At the r²SCAN level, Mg2Li2Si4O11 (P-1) shows an isochoric molar heat capacity at 50 K of 28 J/(mol K), an isochoric molar heat capacity at 100 K of 104 J/(mol K), an isochoric molar heat capacity at 200 K of 232 J/(mol K), an isochoric molar heat capacity at 298 K of 308 J/(mol K), an isochoric molar heat capacity at 600 K of 410 J/(mol K) and an isochoric molar heat capacity at 1000 K of 448 J/(mol K).

According to r²SCAN, strontium gallate (SrGa2O4) (P21/c) has an isochoric molar heat capacity at 50 K of 28.0 J/(mol K), an isochoric molar heat capacity at 100 K of 64.4 J/(mol K), an isochoric molar heat capacity at 200 K of 109.2 J/(mol K), an isochoric molar heat capacity at 298 K of 134.4 J/(mol K), an isochoric molar heat capacity at 600 K of 161.7 J/(mol K) and an isochoric molar heat capacity at 1000 K of 169.4 J/(mol K).

At the r²SCAN level, BaNi2Al9 (P6/mmm) shows an isochoric molar heat capacity at 50 K of 49 J/(mol K), an isochoric molar heat capacity at 100 K of 144 J/(mol K), an isochoric molar heat capacity at 200 K of 238 J/(mol K), an isochoric molar heat capacity at 298 K of 268 J/(mol K), an isochoric molar heat capacity at 600 K of 290 J/(mol K) and an isochoric molar heat capacity at 1000 K of 296 J/(mol K).

According to r²SCAN, ZnMg5O6 (C2/m) has an isochoric molar heat capacity at 50 K of 10 J/(mol K), an isochoric molar heat capacity at 100 K of 59 J/(mol K), an isochoric molar heat capacity at 200 K of 169 J/(mol K), an isochoric molar heat capacity at 298 K of 226 J/(mol K), an isochoric molar heat capacity at 600 K of 277 J/(mol K) and an isochoric molar heat capacity at 1000 K of 292 J/(mol K).